{"compound": "A-type La₂O₃", "system": "+2% biaxial strain parallel to (112̄0), zero out-of-plane strain", "method": "DFT-PBEsol", "static dielectric constant": 32.7, "observed": "unstrained La2O3 (hexagonal, P-3m1): static permittivity = 30"}
{"compound": "PdV₂SrS₈", "space_group": "P3̄, trigonal", "method": "r2SCAN+D3(BJ)", "remark": "doubtful", "static dielectric constant": 25.6}